r²SCAN predicts that intermetallic Y₄CuSn₈ (space group Pmm2) has a resistivity–mean free path product along the worst axis of 62.7 ×10⁻¹⁶ Ω m².
r²SCAN+rVV10 predicts that monoclinic MoO₂(010) on top of Ni₃S₂(101̄1) has an ideal work of separation of 0.66 J m⁻², a shortest interfacial contact distance of 1.92 Å and a work function difference (film minus the substrate) of 1.45 eV.
HSE predicts that a (112̄0) slab of rubidium potassium beryllium arsenide (Rb₂K₂BeAs₂) (slab thickness of about 8 Å, surface indexed in the ordered cell) has an E_vac − E_CBM of 2.23 eV.
r²SCAN predicts that ScInO3 (space group R-3) (at 600 K) has a frequency at which the normalised accumulated lattice thermal conductivity for 100 nm crystallites reaches 50% of 84 cm^-1 and a frequency at which the normalised accumulated lattice thermal conductivity for 100 nm crystallites reaches 90% of 263 cm^-1.
r²SCAN predicts that lanthanum platinum aluminum silicide (La₂Pt₃Al₄Si₂) (space group Cmmm) has an ε′(633 nm) of -4.4 and an imaginary part of the dielectric constant at a wavelength of 633 nm of 13.
DFT-LDA predicts that the (110) surface of AlN (space group P42/mnm) (13.1 Å film) has an E_vac − E_CBM of 3.55 eV. When AlN (wurtzite, P63mc) is measured, the surface electron affinity is 1.9 eV (298 K).
HSE predicts that Ca₂SiN₂ (space group Cmce) has a computed energy gap of 0.00 eV.
r²SCAN predicts that ZrGa (space group I41/amd) has a compression modulus of 123 GPa.